Formula  Symmetry  Method  Theoretical Kane energy parameter of the lowest vertical band-to-band transition [eV]
lithium strontium arsenide LiSrAs  No. 62  DFT-r2SCAN  0.00